DFT results

- Sr4GeTeI2 (space group P2/m): PET-OMAD-S (machine-learned potential) lowest ω_opt(Γ) (< 0 if imaginary) 37.49 1/cm
- Na3TiCl6 (space group P21/c): HSE06 computed minimum direct band gap 2.79 eV
- InGaO3(11-20) (P63/mmc) grown on SrS(100) (Fm-3m): r2SCAN+rVV10 with HSE06 band edges barrier height for holes going from the film to the substrate -0.931 eV, barrier height for electrons going from the substrate to the film -1.05 eV
- Cs2Cu2AuI6 (space group C2/m): r2SCAN+rVV10 conduction-band density-of-states effective mass 3.4 m_0, 300 K effective density of conduction-band states N_C 1.6e+20 cm⁻³, spacing of the two lowest conduction bands in the spin channel of the CBM 1.59 eV, effective mass of holes 2.5 m_0, density of states effective mass of holes 4.4 m_0, N_V (300 K) 2.3e+20 cm⁻³
- TlAsSe2 (space group R3m), in the TlAsTe2 lattice: LC-ωPBE+SOC lowest ω_opt(Γ) (< 0 if imaginary) -168.8 1/cm
- Hf2ZrMo (space group P4/mmm): r2SCAN EFG V_zz (Hf) 7.92 ×10²¹ V/m², asymmetry parameter of the electric field gradient at Hf 0.00, magnitude of the Hf quadrupole coupling constant 645 MHz, highest pure quadrupole resonance frequency of hafnium 138 MHz, EFG V_zz (Zr) -2.13 ×10²¹ V/m², asymmetry parameter of the electric field gradient at Zr 0.00
- NaTlMnI6 (space group P312): r2SCAN+U+rVV10 total magnetic moment per atom 0.0 μB per atom
- Co2PdSe4 (space group P1), Cm-ordered: r2SCAN computed VBM–CBM gap 0.0 eV